Simulation summary

When Mg2SnS4 (Pnma) (at 300 K) is calculated with r2SCAN meta-GGA, the phononic part of the thermal conductivity for heat flow along the crystallographic a axis is 1.9 W/m·K, the κ_ph ∥ b is 2.8 W/m·K and the lattice thermal conductivity along the c axis is 3.5 W/m·K. We ran r2SCAN meta-GGA on Ca2MoN3 (P-1) (at T = 300 K) and found that its phononic part of the thermal conductivity for heat flow along the crystallographic a axis is 3.0 W/m·K, its κ_ph ∥ b is 4.0 W/m·K and its lattice thermal conductivity along the c axis is 3.5 W/m·K. We ran r2SCAN+rVV10 on ordered Hg0.5Cd0.5S (I-42d) (at T = 300 K) and found that its phononic part of the thermal conductivity for heat flow along the crystallographic a axis is 0.65 W/m·K, its κ_ph ∥ b is 0.65 W/m·K and its lattice thermal conductivity along the c axis is 0.71 W/m·K. We ran r2SCAN meta-GGA on beta-zinc molybdate (at T = 600 K) and found that its lattice contribution to the thermal conductivity is 2.2 W/m·K, its isotopically pure lattice thermal conductivity is 2.2 W/m·K, its lattice contribution to the thermal conductivity with 100 nm grains is 2.0 W/m·K, its phonon thermal diffusivity D_ph is 0.62 mm²/s, its volumetric heat capacity at constant volume is 3.49 MJ/(m³ K) and its heat-capacity-weighted mean anharmonic linewidth relative to frequency (%) is 6.9. When Na2YbGeO4 (I-42m) (at T = 300 K) is calculated with r2SCAN meta-GGA, the phononic part of the thermal conductivity for heat flow along the crystallographic a axis is 7.0 W/m·K, the κ_ph ∥ b is 7.0 W/m·K and the lattice thermal conductivity along the c axis is 4.3 W/m·K. When LaCoB3O7 (Cmme) (at T = 300 K) is calculated with r2SCAN+U, the phononic part of the thermal conductivity for heat flow along the crystallographic a axis is 9.7 W/m·K, the κ_ph ∥ b is 10 W/m·K and the lattice thermal conductivity along the c axis is 9.2 W/m·K. When Li3GdSb2 (P-3m1) (at T = 300 K) is calculated with r2SCAN meta-GGA, the phononic part of the thermal conductivity for heat flow along the crystallographic a axis is 5.0 W/m·K, the κ_ph ∥ b is 5.0 W/m·K and the lattice thermal conductivity along the c axis is 4.8 W/m·K. We ran r2SCAN+U on Lu2NiMnO6 (P21/c) (at T = 300 K) and found that its lattice contribution to the thermal conductivity is 6.5 W/m·K, its isotopically pure lattice thermal conductivity is 6.5 W/m·K, its lattice contribution to the thermal conductivity with 100 nm grains is 3.9 W/m·K, its phonon thermal diffusivity D_ph is 2.1 mm²/s, its volumetric heat capacity at constant volume is 3.03 MJ/(m³ K) and its heat-capacity-weighted mean anharmonic linewidth relative to frequency (%) is 1.8.